V3P (Pm-3n)
functional: SevenNet-0 (machine-learned potential)
formation energy: -0.6 eV per atom

trigonal SnGeTe3 (P-31m, no. 162), 2D form, 1 layer
functional: BEEF-vdW
formation energy: -0.1 eV per atom

C5H5ON3 (P-1)
functional: r2SCAN+rVV10
formation energy: -0.2 eV per atom

rhombohedral Sc4PtNi2Ge (R-3m, no. 166)
functional: r²SCAN
formation energy: -0.8 eV per atom

rhombohedral ZrTi6Sn4 (R-3m, no. 166)
functional: r²SCAN
formation energy: -0.4 eV per atom

monoclinic Ca3N2 (C2/m, no. 12)
functional: r²SCAN
formation energy: -0.9 eV per atom
measured: Ca3N2 (Ia-3): formation enthalpy = -439.6 kJ/mol, or -0.9112 eV/atom (298 K)

elpasolite Cs2KEuF6
functional: r²SCAN
formation energy: -3.4 eV per atom

KNa2CeBr6 (R3)
functional: r2SCAN+U
formation energy: -2.0 eV per atom

rhombohedral La6IrO12 (R-3, no. 148)
functional: r²SCAN
formation energy: -3.1 eV per atom

monoclinic CrP5O15 (P21/m, no. 11)
functional: r2SCAN+U+rVV10
formation energy: -2.1 eV per atom

orthorhombic LaPtGe2 (Cmcm, no. 63)
functional: r²SCAN
formation energy: -1.0 eV per atom

monoclinic KVO2(IO3)2 (P21/c, no. 14)
functional: r²SCAN
formation energy: -1.2 eV per atom

monoclinic Ba5Pt5Zn2 (C2/m, no. 12)
functional: r²SCAN
formation energy: -0.7 eV per atom

hexagonal LaYPt4In2 (P-6m2, no. 187)
functional: r²SCAN
formation energy: -1.0 eV per atom

hexagonal Sc (P63/mmc, no. 194)
functional: r²SCAN
formation energy: 0.0 eV per atom

tetragonal LaPtGaAl2 (I4mm, no. 107)
functional: r²SCAN
formation energy: -1.0 eV per atom